crystal, symmetry, method, calculated E_g^dir [eV]
monoclinic In2Na2S3, C2/m, r²SCAN, 1.92